CrTl2KCl6 (No. 14) by r2SCAN+U+rVV10 -> energy above hull 23 meV/atom, density 4.32 g/cm³, formation energy with spin-orbit coupling -1.455 eV/atom
Ba2CaRuFe2O9 (P-3m1) by OFR2 -> net moment 0.69 μB per atom
InRh3CaGe (No. 187) by DFT-PBEsol -> lowest optical phonon at the zone centre (negative if imaginary) -30.80 cm⁻¹
Ga4IrRh2La (No. 166) by DFT-r2SCAN -> mean interband ε2 from 800 to 2500 nm 25
SiSe2 (No. 14), missing Si atom, at (0.36, 0.2, 0.36), Wyckoff 4e, for the growth condition that minimizes the defect's E_f by r2SCAN+rVV10 with HSE06 band edges (remark: further charges may be stable) -> formation energy with Fermi level at valence band top (charge -4) 12.62 eV
Ga2Au3Cu (No. 59) by DFT-r2SCAN -> interband ε2 (3 eV) 12, interband ε2 (5 eV) 5.4
RuZrSc2 (No. 44) by DFT-r2SCAN -> elastic constant (C11) 190 GPa, elastic constant (C12) 42.0 GPa, elastic constant (C13) 69.6 GPa, elastic constant (C22) 154 GPa, elastic constant (C23) 55.0 GPa, elastic constant (C33) 159 GPa
Eu (No. 67) by DFT-r2SCAN -> mean Bader charge (Eu) 0.00 e
C8H6BrCl3O (P-1) by r2SCAN+rVV10 -> electrons per atom (filled shells, Br 4p) 5.1, band centre from the valence band top (filled shells, Br 4p) -1.77 eV, electrons per atom (filled shells, Cl 3p) 5.0, band centre from the valence band top (filled shells, Cl 3p) -3.07 eV
Pt2Bi3Sb (P21), (010) surface by DFT-r2SCAN -> surface energy 0.65 J/m²
TaBi3O7 (No. 2), interstitial Ta, at the defect's most favorable μ limit by r2SCAN with HSE06 band edges (remark: further charges may be stable) -> formation energy with Fermi level at valence band top (charge +5) -5.96 eV, formation energy with Fermi level at valence band top (charge +1) 4.18 eV
Mg30ZnCrO32 (P4/mmm) by Boltzmann equation in r2SCAN+U (remark: without scattering by spins) -> ratio of the best direction's lattice thermal conductivity to the worst's at 300 K by the Boltzmann equation in r2SCAN+U 1.07, lattice thermal conductivity in its worst direction at 300 K by the Boltzmann equation in r2SCAN+U 22.69 W/(m K), mean lattice thermal conductivity in r2SCAN+U at 300 K 23.77 W/(m K)
ordered Ti2Ga0.5Al0.5O (No. 187) by DFT-r2SCAN -> plasma frequency 2.77 eV, rms Fermi velocity 2.46 ×10⁵ m/s, resistivity times mean free path 17.1 ×10⁻¹⁶ Ω m², lowest plasma frequency 2.01 eV, highest plasma frequency 3.08 eV, resistivity times mean free path along best axis 13.4 ×10⁻¹⁶ Ω m²
LuHfAu4 (P4/mmm), gap: HSE06, wavelength: 273, period: 110, width: 33, height: 165 by r2SCAN, with independent particles -> film's refractive index n at 273 nm 2.57, film's extinction coefficient k at 273 nm 2.12
chalcopyrite CdSiAs2 (No. 122) by DFT-HSE06 -> calculated widest gap near the Fermi level 1.426 eV, calculated gap between filled and empty levels 1.426 eV [measured: band gap 1.52 eV]
ScCdTlTe3 (No. 11) by r2SCAN+rVV10 -> quadrupole coupling size (Sc) 5.56 MHz, highest NQR line (Sc) 1.19 MHz
Zn4P6ON12 (No. 217) by DFT-r2SCAN -> electron density of states mass 1.5 m_e, effective density of conduction states at 300 K 4.8e+19 per cm³, distance to the next conduction band 1.22 eV, hole mass 2.5 m_e, hole density of states mass 8.6 m_e, effective density of valence states at 300 K 6.4e+20 per cm³
MgHgSn2P4 (I-4) by DFT-r2SCAN -> density 4.83 g/cm³, energy above competing phases 36 meV/atom, cohesive energy 2.99 eV/atom
TmBi2O4Cl (P4/mmm), (001) surface, ending in half a plane of Cl over Bi by DFT-r2SCAN -> surface energy 0.39 J/m²
NbTi2HfN4 (No. 156) by MACE-MPA-0 (machine-learned potential) -> volume 10.3 Å³ per atom
Y5Sb4S (No. 87) by r2SCAN+rVV10 -> interband ε2 (3 eV) 9.9, interband ε2 (5 eV) 9.8
Y3Si5ON9 (No. 57) by DFT-r2SCAN -> electron density of states mass 1.1 m_e, effective density of conduction states at 300 K 2.7e+19 per cm³, distance to the next conduction band 0.06 eV, hole mass 1.0 m_e, hole density of states mass 1.0 m_e, effective density of valence states at 300 K 2.5e+19 per cm³
GaZnCuNi (No. 99) by DFT-r2SCAN -> quadrupole coupling size (Cu) 5.89 MHz, highest NQR line (Cu) 2.95 MHz, field gradient Vzz (Zn) 0.81 ×10²¹ V/m², field gradient's asymmetry (Zn) 0.00, quadrupole coupling size (Zn) 2.40 MHz, highest NQR line (Zn) 0.721 MHz
Fe2Se3O9 (No. 176), neutral missing Se atom, Se-rich conditions by r2SCAN+U -> unrelaxed formation energy 8.36 eV, change of net moment 2 μB